Compound & Space group & Functional & Result \\
\hline
LiCuAl$_{2}$Ge$_{4}$N$_{8}$ & P1 & r²SCAN & unit-cell volume 173.6 Å³; number of formula units Z 1 \\
YBiO4 & P4/nbm & r²SCAN & unit-cell volume 157.2 Å³; number of atoms in the cell 12; volume per atom 13.10 Å³ \\
Mg$_{2}$Ge$_{2}$AsP$_{3}$ & C2 & r²SCAN & unit-cell volume 362.6 Å³; number of formula units Z 2 \\
TaNiB$_{2}$ & Pnma & r²SCAN & unit-cell volume (16 atoms) 151.5 Å³ \\
CdHgZn$_{2}$Se$_{4}$ & Cm & r²SCAN & unit-cell volume 412.9 Å³; number of formula units Z 2 \\
W$_{2}$NiCu & Pbcm & r²SCAN & unit-cell volume (Z = 16) 865.9 Å³; volume per atom 13.53 Å³ \\
D023 ZrAl3 & I4/mmm & PET-OMAD-S (machine-learned potential) & unit-cell volume 272.7 Å³; number of formula units Z 4; volume per atom 17.05 Å³ \\
Sc$_{6}$AlSnC$_{2}$ & Fm$\bar{3}$m & r²SCAN & unit-cell volume 737.6 Å³; number of formula units Z 4; volume per atom 18.44 Å³ \\
Mg5Ag6Al & Immm & r²SCAN & unit-cell volume (24 atoms) 423.1 Å³ \\
TiTa$_{2}$Pt & Ama2 & r2SCAN+SOC & unit-cell volume 266.8 Å³; number of atoms in the cell 16 \\
Tl$_{2}$Hg$_{2}$Se$_{3}$S & P1 & r2SCAN+rVV10 & unit-cell volume 232.8 Å³; number of atoms in the cell 8 \\
RbMgCuTe$_{2}$ & I$\bar{4}$m2 & PBEsol & unit-cell volume 289.1 Å³; number of formula units Z 2 \\
rhodium (Rh) & - & PBEsol & unit-cell volume 54.16 Å³; number of atoms in the cell 4 \\
Sn4SSeTe2 & C2/m & MACE-MPA-0 (machine-learned potential) & unit-cell volume 471.3 Å³; number of formula units Z 2 \\
silver metaborate (AgBO$_{2}$) & C2/c & rev-vdW-DF2 & unit-cell volume 196.6 Å³; number of formula units Z 4 \\
Ag$_{3}$Se$_{2}$ & P$\bar{4}$2$_{1}$m & r²SCAN & unit-cell volume 230.4 Å³; number of atoms in the cell 10 \\
Ti$_{3}$ZnC$_{2}$ MAX phase & - & r²SCAN & unit-cell volume (Z = 2) 150.7 Å³; volume per atom 12.56 Å³ \\
HfZrSbAs & P$\bar{6}$m2 & r²SCAN & unit-cell volume 176.2 Å³; number of formula units Z 2 \\
TiCu2Al & Fm-3m & r²SCAN & unit-cell volume (Z = 4) 213.9 Å³ \\
La$_{2}$Pd$_{3}$Al$_{5}$ & Ibam & r²SCAN & unit-cell volume 794.0 Å³; number of formula units Z 4 \\
Cs$_{2}$HgU$_{2}$Te$_{6}$ & C2/m & r2SCAN+rVV10 & unit-cell volume 949.1 Å³; number of atoms in the cell 22 \\
B2O3 & Fmm2 & HSE06 & unit-cell volume (Z = 12) 723.0 Å³ \\
LiInP$_{2}$Se$_{6}$ & C2 & vdW-DF-cx & unit-cell volume (Z = 2) 478.6 Å³ \\
HfZrMo$_{2}$ & Fm$\bar{3}$m & SevenNet-0 (machine-learned potential) & unit-cell volume (16 atoms) 300.3 Å³ \\
WMoO$_{5}$ & P2$_{1}$ & r2SCAN+rVV10 & unit-cell volume (Z = 4) 323.1 Å³ \\
BiInTe$_{2}$ & R$\bar{3}$m & r²SCAN & unit-cell volume (hexagonal axes) 404.2 Å³; number of formula units Z 3 \\
Ag$_{4}$Pb & R$\bar{3}$m & LDA & unit-cell volume (hexagonal axes, 15 atoms) 280.0 Å³ \\
CaTe$_{2}$O$_{5}$ & C2/c & SevenNet-l3i5+D3(BJ) (machine-learned potential) & unit-cell volume (32 atoms) 520.4 Å³; volume per atom 16.26 Å³ \\
Lu$_{2}$HfS$_{5}$ & Cmcm & r²SCAN & unit-cell volume 821.4 Å³; number of formula units Z 4; volume per atom 25.67 Å³ \\
La$_{8}$Ru$_{3}$Rh$_{2}$ & C2/m & r²SCAN & unit-cell volume 778.7 Å³; number of atoms in the cell 26 \\
Pb$_{4}$SnS$_{3}$Se$_{2}$ & Imm2 & r²SCAN & unit-cell volume 547.8 Å³; number of atoms in the cell 20 \\
Ga4Sn2TeS & I-4 & LDA & unit-cell volume 418.1 Å³; number of atoms in the cell 16 \\